Computed values

r²SCAN gives ScCuSi (space group Pnma, no. 62) a conventional cell volume (12 atoms) of 186.5 Å³.
OFR2 gives ordered In0.2Al0.8P0.4As0.6 (space group Imm2, no. 44) a conventional cell volume of 452.7 Å³ and a number of atoms in the cell of 20.
r²SCAN predicts that LaTaON2 (space group C2) has a conventional cell volume (20 atoms) of 265.8 Å³.
GGA-PBEsol gives In3B2PAs4 (space group Imm2, no. 44) a conventional cell volume of 421.4 Å³ and a number of atoms in the cell of 20.
vdW-DF-cx gives AgCu7 (space group Fm-3m) a conventional cell volume of 391.8 Å³, a number of atoms in the cell of 32 and a volume per atom of 12.24 Å³.
BEEF-vdW gives Nb2CAs MAX phase a conventional cell volume (8 atoms) of 115.9 Å³.
PET-OMat-S (machine-learned potential) predicts that VO2(R) (remark: doubtful: it relaxed to a cell whose proportions differ from the given one's by over 8%) has a conventional cell volume of 61.81 Å³ and a number of atoms in the cell of 6.
r2SCANh predicts that Al15C8SbS8 (space group C2, no. 5) has a conventional cell volume (Z = 2) of 994.6 Å³ and a volume per atom of 15.54 Å³.
r2SCAN+U predicts that MgCo2Mn2O8 (space group Imm2, no. 44) has a conventional cell volume (Z = 2) of 264.7 Å³.
r2SCAN+D3(BJ) predicts that YInSe3 (space group R3m, no. 160) has a conventional cell volume (hexagonal axes) of 429.3 Å³, a number of atoms in the cell of 15 and a volume per atom of 28.62 Å³.
MACE-MPA-0 (machine-learned potential) gives AgMg5 (space group P-62m, no. 189) a conventional cell volume (Z = 1) of 126.5 Å³.
PBE0 gives double perovskite Cs2NaYCl6 a conventional cell volume (Z = 4) of 1272 Å³ and a volume per atom of 31.81 Å³.
MEAM (force field) predicts that 33R-SiC (space group R3m, no. 160) has a conventional cell volume (hexagonal axes) of 683.2 Å³, a number of formula units Z of 33 and a volume per atom of 10.35 Å³.
GGA-PBEsol gives Sc4Si3Ge (space group Cm, no. 8) a conventional cell volume of 286.2 Å³ and a number of formula units Z of 2.
r2SCAN+D4 gives tetragonal TlSe a conventional cell volume (Z = 8) of 471.5 Å³ and a volume per atom of 29.47 Å³.
GGA-PBEsol gives Fe4CoSi (space group P4/mmm, no. 123) a conventional cell volume of 64.40 Å³, a number of atoms in the cell of 6 and a volume per atom of 10.73 Å³.
rev-vdW-DF2 predicts that ordered Ba0.5Ca0.5B2F8 (space group C2/m, no. 12) has a conventional cell volume (44 atoms) of 522.5 Å³.
r²SCAN predicts that Nb3Ge (space group Cmcm) has a conventional cell volume of 273.7 Å³ and a number of formula units Z of 4.
r2SCAN+rVV10 gives AgBSe2 (space group P-1, no. 2) a conventional cell volume of 184.3 Å³ and a number of atoms in the cell of 8.
GGA-PBEsol predicts that CsNbO3 (space group P4mm, no. 99) has a conventional cell volume of 88.24 Å³ and a number of formula units Z of 1.
r²SCAN predicts that EuAuSn (space group Imm2, no. 44) has a conventional cell volume (60 atoms) of 1517 Å³ and a volume per atom of 25.28 Å³.
CHGNet 0.3.0 (machine-learned potential) gives InN a conventional cell volume of 64.38 Å³ and a number of formula units Z of 2.
optB88-vdW gives TiTa2C3 (space group C2/m, no. 12) a conventional cell volume of 129.7 Å³ and a number of formula units Z of 2.
MACE-MPA-0+D3(BJ) (machine-learned potential) predicts that SrSn3Ti4O12 (space group Amm2, no. 38) has a conventional cell volume of 553.0 Å³, a number of formula units Z of 2 and a volume per atom of 13.83 Å³.
r2SCAN+rVV10 gives TcCCl7 (space group P-1, no. 2) a conventional cell volume (18 atoms) of 422.3 Å³.
r2SCAN+U predicts that ordered K0.5Na0.5MoO2 (space group P6_3/mmc, no. 194) has a conventional cell volume of 203.8 Å³, a number of atoms in the cell of 16 and a volume per atom of 12.74 Å³.
rev-vdW-DF2 gives VMo3Se7Te (space group P3m1, no. 156) a conventional cell volume of 251.2 Å³ and a number of atoms in the cell of 12.
r2SCAN+rVV10 gives VS (space group P6_3/mmc, no. 194) a conventional cell volume of 61.84 Å³ and a number of atoms in the cell of 4.
r²SCAN gives TaWSi (space group P-62m, no. 189) a conventional cell volume (9 atoms) of 137.7 Å³ and a volume per atom of 15.30 Å³.
HSE gives Pt5PbP (space group P4/mmm, no. 123) a conventional cell volume of 113.8 Å³, a number of atoms in the cell of 7 and a volume per atom of 16.25 Å³.
optB88-vdW gives Hf2Rh (space group I4/mcm, no. 140) a conventional cell volume of 234.5 Å³, a number of atoms in the cell of 12 and a volume per atom of 19.54 Å³.
r²SCAN predicts that RbLiAl8V2O18 (space group P-3m1) has a conventional cell volume (30 atoms) of 336.9 Å³.